{"formula": "NaCu4P3", "sg": "R-3m, no. 166", "xc": "HSE06", "unit cell volume (hexagonal axes, 24 atoms) [Å³]": 389.8}
{"formula": "cubic lithium bismuthide", "xc": "r2SCAN+rVV10", "unit cell volume [Å³]": 297.3, "number of atoms in the cell": 16}
{"formula": "GaAlO3", "sg": "I4/mcm", "xc": "MACE-MPA-0 (machine-learned potential)", "volume of the conventional unit cell (Z = 4) [Å³]": 192.6}
{"formula": "Pt8Ag14F", "sg": "P2/m", "xc": "PBEsol", "unit cell volume [Å³]": 724.5, "number of formula units Z": 2}
{"formula": "YMg5Ag6", "sg": "P2/m", "xc": "r2SCAN", "unit cell volume [Å³]": 230.5, "number of atoms in the cell": 12}
{"formula": "Mg2Pb3GeSn2Se8", "sg": "C2/m", "xc": "PBEsol", "unit cell volume (32 atoms) [Å³]": 805.2}
{"formula": "Ag6VF12", "sg": "R-3, no. 148", "xc": "r2SCAN", "volume of the conventional unit cell (hexagonal axes) [Å³]": 852.7, "number of atoms in the cell": 57}
{"formula": "Cu2FeAl", "sg": "Fm-3m, no. 225", "xc": "PET-OMat-S (machine-learned potential)", "remark": "not the ground state", "volume of the conventional unit cell (Z = 4) [Å³]": 201.5, "volume per atom [Å³]": 12.60}
{"formula": "PtCoSi2", "sg": "Pmc21, no. 26", "xc": "MACE-MPA-0 (machine-learned potential)", "volume of the unit cell (Z = 2) [Å³]": 107.6}
{"formula": "Bi2GaZrVO9", "sg": "Cm, no. 8", "xc": "r2SCAN+rVV10", "unit-cell volume [Å³]": 727.4, "number of formula units Z": 4, "volume per atom [Å³]": 12.99}
{"formula": "NaLi2Ag3C6", "sg": "R32, no. 155", "xc": "PET-OMat-S+D3(BJ) (machine-learned potential)", "unit cell volume (hexagonal axes, 36 atoms) [Å³]": 626.5}
{"formula": "USiS", "sg": "P4/nmm, no. 129", "xc": "HSE06", "volume of the conventional unit cell (6 atoms) [Å³]": 119.5}